Calculated properties

We ran r2SCAN with HSE06 band edges on Ge replacing As (Ge_As) in Ta4Co5As5 (space group I-4) (site 8g at 0.09 0.21 0.75, in the growth that favours it most) and found that its formation energy with Fermi level in mid gap is 0.57 eV.
We ran r2SCAN+U on YCrO3 (yttrium orthochromite) (space group R-3c) and found that its hole mass (in the ab plane) is 3.6 m_e and its hole mass (along c) is 3.5 m_e.
We ran DFT-r2SCAN on Cr3Al (space group Immm) and found that its electron density of states mass is 2.4 m_e, its effective density of conduction states at 300 K is 9.6e+19 per cm³, its distance to the next conduction band of its spin is 0.01 eV, its hole mass is 0.49 m_e, its hole density of states mass is 0.77 m_e and its effective density of valence states at 300 K is 1.7e+19 per cm³.
We ran DFT-r2SCAN on HfZrO4 (space group P-1) and found that its Frohlich coupling (hole) is 3.6 and its Frohlich coupling (electron) is 2.9.
We ran DFT-r2SCAN on Y3Mg3Ag2 (space group P-62m) and found that its bulk modulus is 54 GPa.
When Ti4AlSiN2 (space group P-6m2) is calculated with DFT-r2SCAN, the shear modulus is 127 GPa, the Young's modulus is 307 GPa, the Poisson ratio is 0.21, the density is 4.50 g/cm³, the hydrostatic bulk modulus is 178 GPa and the universal anisotropy index is 0.11.
When C2GeSi9 (space group P3m1) is calculated with DFT-HSE06, the elastic Debye temperature is 663.6 K.
When CuCrTeO6 (space group P4_2nm) (at 600 K) is calculated with DFT-r2SCAN, the lattice thermal conductivity is 5.7 W/(m K), the isotopically pure lattice thermal conductivity is 5.8 W/(m K), the lattice thermal conductivity in 100 nm grains is 4.6 W/(m K), the lattice thermal diffusivity is 1.6 mm²/s, the isochoric heat capacity is 3.69 MJ/(m³ K) and the heat capacity weighted anharmonic linewidth percent of frequency is 3.0.
When Gd2Hf2O7 (gadolinium hafnate) (space group Fd-3m) is calculated with DFT-r2SCAN, the distance to the next valence band of its spin is 0.00 eV.
When the (10-11) surface of CaMgPt2Si2 (space group P-3m1) (ending in Pt over Si) is calculated with DFT-r2SCAN, the work function is 4.19 eV.
When ordered SiSe0.5S1.5 (space group P-3m1) is calculated with r2SCAN+D4, the mean electron effective mass is 0.39 m_e.
When Be4SiAs2Se3 (space group I-4m2) is calculated with DFT-HSE06, the calculated least direct gap is 2.23 eV.
When the (211) facet of V2WO6 (space group P4_2/mnm) is calculated with DFT-r2SCAN, the surface energy is 1.16 J/m2.
We ran DFT-r2SCAN on PrCd (space group Pm-3m) and found that its site moments without 4f moments (Pr) is 0.24 μB.
We ran r2SCAN shifted to the HSE06 gap + spin-orbit coupling on Tl2BiF5 (space group Immm) and found that its onset of direct absorption at 1 per μm is 3.93 eV, its calculated onset above band gap is 0.00 eV, its onset of direct absorption at 10 per μm is 4.02 eV, its direct absorption at 589 nm is 0.00 per μm and its efficiency of an ideal solar cell 0.5 μm thick by direct absorption is 0.1 %.
When Al2SnSe4 (space group Cccm) is calculated with DFT-HSE06, the electronic permittivity is 8.05, the refractive index is 2.84, the birefringence is 0.218, the reflectance below the gap is 0.229 and the electronic polarisability is 29.8 Å³ per formula unit.